Calculated properties

At the r²SCAN level, Ta3V8Ir (R3m) shows an Im ε_inter at ħω = 3 eV of 18 and an Im ε_inter at ħω = 5 eV of 16.
At the r²SCAN level, the Ba2Ir3O10 (100) surface (No. 12) (terminated by a half-occupied layer of O over O) shows a surface energy per unit area of 0.87 J m⁻².
At the MACE-MPA-0 (machine-learned potential) level, SrCd2Sb2 (No. 164) shows a C44 of 11.07 GPa, a Poisson's ratio νH in the Hill approximation of 0.334, a polycrystalline longitudinal sound velocity of 3.154 km s⁻¹, a shear sound speed (polycrystalline) of 1.575 km s⁻¹ and a Debye temperature from elastic constants of 166.8 K.
According to r²SCAN, the RbAg2NbS4 (100) surface (No. 23) has a surface energy per unit area of 0.14 J m⁻².